Computed values

We ran the RPA on formation and cohesion (on PBEsol's orbitals) on cubic Li2PdGa in F-43m and found that its cohesive energy in the random-phase approximation is 2.81 eV per atom and its formation energy from exact exchange plus RPA correlation (EXX+RPA) is -0.53 eV per atom.